Computed values

tetragonal CaNi2Sb2 (space group I4/mmm, #139) by PBEsol+DMFT => electronic heat capacity coefficient 6.030 mJ/(mol K²)
rhombohedral Al3Fe8 (space group R-3m, #166) by r2SCAN => E_hull 25 meV per atom, cohesive energy per atom 4.55 eV atom⁻¹, density of states at the Fermi level 0.73 per eV per atom, bare linear specific-heat coefficient γb 18.9 mJ/(mol K²), ρ_calc 6.55 g/cm^3